Compound & Symmetry & Theory & Result \\
\hline
titanium diarsenide (TiAs$_2$) & Pnma & DFT (r2SCAN) & unit cell volume (12 atoms) 202.2 Å³ \\
Mg-Pt-Au-Ga compound Mg$_4$Pt$_3$AuGa$_2$ & C2 & DFT (PBEsol) & cell volume 351.9 Å³; number of atoms in the cell 20; volume per atom 17.60 Å³ \\
Y-Mg-Cd compound Y$_2$Mg$_3$Cd$_5$ & Amm2 & optB88-vdW & volume of the unit cell 480.1 Å³; number of formula units Z 2 \\
NeTl2Ca3O4 & P-3m1 & r²SCAN+rVV10 & unit-cell volume 345.2 Å³; number of atoms in the cell 20 \\
SrSnSeTe & Pmm2 & DFT (r2SCAN) & unit-cell volume (Z = 1) 134.9 Å³ \\
rutile titania & P4$_2$/mnm & DFT (PBEsol) & cell volume V 62.31 Å³; number of formula units Z 2; volume per atom 10.38 Å³ \\
W-Ir compound WIr$_2$ & Cm & DFT (LDA) & unit cell volume (24 atoms) 341.3 Å³ \\
CsAgSiC & Ama2 & DFT (r2SCAN) & unit-cell volume 594.5 Å³; number of atoms in the cell 16 \\
Mn-Ni-Al compound MnNiAl$_2$ & P4/mmm & DFT (r2SCAN) & unit cell volume (Z = 1) 50.76 Å³ \\
SiAs$_2$Te$_4$ & R$\bar{3}$m & r²SCAN+rVV10 & unit cell volume (hexagonal axes) 564.7 Å³; number of formula units Z 3 \\
HfMn2Be3 & P6/mmm & DFT (r2SCAN) & unit cell volume (Z = 1) 74.04 Å³ \\
Zr-V compound Zr$_8$V & I4/mmm & MACE-MPA-0 (machine-learned potential) & unit cell volume 401.7 Å³; number of atoms in the cell 18 \\
Sc6In2CN & Fm-3m & DFT (LDA) & volume of the conventional unit cell 687.0 Å³; number of formula units Z 4; volume per atom 17.17 Å³ \\
Sn$_5$Si$_3$ (tin silicide) & Amm2 & DFT (PBEsol) & cell volume 459.2 Å³; number of formula units Z 2; volume per atom 28.70 Å³ \\
rock-salt lead(II) selenide & Fm$\bar{3}$m & DFT (LDA) & unit cell volume 219.4 Å³; number of atoms in the cell 8 \\
TiGeO$_4$ & P$\bar{4}$2$_1$m & rigid-ion Morse (force field) & cell volume V 119.0 Å³; number of atoms in the cell 12 \\
Ni$_4$P$_2$SbAsS$_4$ & P1 & DFT (PBE) & unit cell volume (12 atoms) 186.0 Å³; volume per atom 15.50 Å³ \\
Sc$_3$Y$_2$GaN$_6$ (scandium yttrium gallium nitride) & P$\bar{6}$m2 & DFT (PBEsol) & volume of the unit cell (12 atoms) 169.9 Å³ \\
SrAl$_2$Cm$_2$O$_7$ & I4/mmm & DFT (r2SCAN) & volume of the unit cell (24 atoms) 277.7 Å³; volume per atom 11.57 Å³ \\
SRO (SrRuO$_3$) & Cmcm & DFT (r2SCAN) & unit cell volume 258.0 Å³; number of atoms in the cell 20; volume per atom 12.90 Å³ \\
Y$_2$ScInN$_4$ (yttrium scandium indium nitride) & I$\bar{4}$m2 & DFT (PBEsol) & unit cell volume 210.7 Å³; number of atoms in the cell 16 \\
Ni$_2$PdSi$_2$ (nickel palladium silicide) & C2/m & DFT (r2SCAN) & unit cell volume (20 atoms) 243.6 Å³; volume per atom 12.18 Å³ \\
ZnZr3N & Pmmm & DFT (PBEsol) & volume of the conventional unit cell (Z = 1) 85.99 Å³ \\
YZrIrO6 & Pca21 & DFT (r2SCAN) & cell volume 886.3 Å³; number of formula units Z 8; volume per atom 12.31 Å³ \\
Ca$_2$MoO$_5$ (calcium molybdenum oxide) & C2 & hybrid DFT (HSE06) & cell volume V 241.7 Å³; number of atoms in the cell 16 \\
Cu$_2$MgHfO$_4$ (copper magnesium hafnium oxide) & P$\bar{3}$m1 & MACE-MPA-0 (machine-learned potential) & volume of the conventional unit cell (8 atoms) 105.5 Å³; volume per atom 13.19 Å³ \\
Pd-Cu-Ag compound PdCu$_2$Ag$_6$ & Immm & DFT (PBEsol) & unit cell volume 275.6 Å³; number of formula units Z 2; volume per atom 15.31 Å³ \\
K$_2$CdSnCl$_6$ (potassium cadmium tin chloride) & R3 & hybrid DFT (HSE06) & volume of the conventional unit cell (hexagonal axes) 904.9 Å³; number of atoms in the cell 30 \\
NaTeO$_2$F & Pnma & DFT (r2SCAN) & unit cell volume 295.6 Å³; number of formula units Z 4; volume per atom 14.78 Å³ \\
Pr-Cu-Sn compound Pr$_2$CuSn$_4$ & Pnma & DFT (PBEsol) & volume of the conventional unit cell (28 atoms) 696.1 Å³; volume per atom 24.86 Å³ \\
SmAgSi (samarium silver silicide) & P$\bar{6}$2m & DFT (r2SCAN) & cell volume V (Z = 3) 188.5 Å³ \\
Mn-Ir compound Mn$_3$Ir & Pm$\bar{3}$m & DFT (PBEsol) & unit cell volume 45.50 Å³; number of formula units Z 1 \\